First-principles data

Compound  Space group  Case  Method  Average Poisson strain [%]
AlB2-type zirconium boride  -  under uniaxial strain of -1% in the [1-100] direction  r2SCAN  0.149
tetragonal Ag2CdSiSe4  I-42m  under uniaxial strain of +1% in the [001] direction  HSE06  -0.384
rhombohedral ordered Sn0.6Si0.4  R3m  under uniaxial strain of -0.8% in the [11-20] direction  r2SCAN  0.225
rhombohedral TlCu2InCl6  R-3  under uniaxial strain of -0.75% in the [11-20] direction  HSE06  0.352
hexagonal Co3Si  P6_3/mmc  under uniaxial strain of +1.2% in the [0001] direction  r2SCAN  -0.266
chalcopyrite copper gallium ditelluride  -  under uniaxial strain of +0.75% in the [001] direction  HSE06  -0.263